## trigonal In6N5As (P31m)
MACE-MPA-0 (machine-learned potential) results
conventional cell volume: 213.1 Å³
number of atoms in the cell: 12

## monoclinic Ga2BNP2 (Cm)
SevenNet-l3i5 (machine-learned potential) results
cell volume V: 169.9 Å³
number of formula units Z: 2
volume per atom: 14.16 Å³

## triclinic Ag2CdSnTe2SSe (P1)
DFT-r2SCAN results
unit cell volume: 238.3 Å³
number of atoms in the cell: 8

## triclinic NaAg3Ru2(SO4)6 (P-1)
r2SCAN+U results
cell volume V (36 atoms): 468.0 Å³
volume per atom: 13.00 Å³

## trigonal titanium tin oxide (Ti2SnO6) (P-31m)
r2SCAN+rVV10 results
unit cell volume: 96.12 Å³
number of formula units Z: 1

## Pt3Zn3Sn4 (Im-3m)
DFT-r2SCAN results
unit cell volume (Z = 4): 790.8 Å³

## hexagonal lanthanum gadolinium cobalt boride (LaGdCo6B4) (P6/mmm)
MACE-MPA-0 (machine-learned potential) results
volume of the conventional unit cell (Z = 1): 134.1 Å³

## tetragonal niobium nitride (NbN) (I41md)
DFT-PBEsol results
cell volume: 85.20 Å³
number of formula units Z: 4

## rhombohedral nickel chromium oxide (NiCr2O7) (R-3)
r2SCAN+U results
volume of the conventional unit cell (hexagonal axes): 3463 Å³
number of formula units Z: 24
volume per atom: 14.43 Å³

## Rh7Bi4S4 (C2/m)
r2SCAN+rVV10 results
volume of the conventional unit cell: 569.7 Å³
number of formula units Z: 2

## orthorhombic strontium tungsten germanide (SrW5Ge3) (Pmma)
DFT-r2SCAN results
cell volume (Z = 4): 680.4 Å³
volume per atom: 18.90 Å³

## InAl2NAs2 (Cm)
DFT (LDA) results
unit cell volume (12 atoms): 225.6 Å³

## monoclinic strontium calcium magnesium antimonide (SrCaMg4Sb4) (C2/m)
DFT (LDA) results
volume of the unit cell: 553.8 Å³
number of formula units Z: 2

## tetragonal In5SbAs4 (I-4m2)
PET-OMat-S (machine-learned potential) results
volume of the unit cell: 619.8 Å³
number of formula units Z: 2

## tetragonal Mg5IrAg4 intermetallic (P4/mmm)
DFT-r2SCAN results
volume of the unit cell (10 atoms): 172.8 Å³
volume per atom: 17.28 Å³

## tetragonal CeMg12 intermetallic (I4/mmm)
DFT-r2SCAN results
volume of the conventional unit cell (26 atoms): 625.6 Å³

## Ga4TeSe3 (P3m1)
PBE+D3(BJ) results
unit cell volume: 207.6 Å³
number of atoms in the cell: 8
volume per atom: 25.96 Å³

## orthorhombic copper iron sulfide (CuFe2S3) (Pnma)
DFT-PBEsol results
unit cell volume: 351.1 Å³
number of formula units Z: 4
volume per atom: 14.63 Å³

## cubic magnesium aluminum sulfide (MgAl2S4) (Fd-3m)
DFT-PBEsol results
cell volume V: 1047 Å³
number of formula units Z: 8
volume per atom: 18.69 Å³

## orthorhombic TaPt2 intermetallic (Cmcm)
DFT-PBE results
volume of the unit cell (Z = 4): 197.0 Å³
volume per atom: 16.42 Å³

## LiMgTi4V2N8 (C222)
DFT-r2SCAN results
unit-cell volume (Z = 2): 292.8 Å³
volume per atom: 9.150 Å³

## orthorhombic CsRbCaFI3 (Imm2)
DFT-r2SCAN results
conventional cell volume: 560.5 Å³
number of formula units Z: 2

## tetragonal barium fluoride (BaF2) (P4/nmm)
DFT-r2SCAN results
unit cell volume (Z = 2): 108.6 Å³
volume per atom: 18.09 Å³

## tetragonal DyBi2O4Br (P4/mmm)
DFT-r2SCAN results
unit-cell volume: 139.0 Å³
number of atoms in the cell: 8